According to r²SCAN, AlCmO₃ in R3̄c has a net magnetic moment of 0.00 μB per formula unit. According to r²SCAN, CmIrH6 in R-3m has a net magnetic moment of 0.00 μB per formula unit.